First-principles data

| crystal | symmetry | method | result |
|---|---|---|---|
| trigonal Sc₂NiGa₃ | P3m1 | vdW-DF2 | volume of the conventional unit cell 111.8 Å³; number of atoms in the cell 6; volume per atom 18.64 Å³ |
| monoclinic Sc₂TaNbO₈ | P2 | r²SCAN | conventional cell volume (12 atoms) 140.5 Å³ |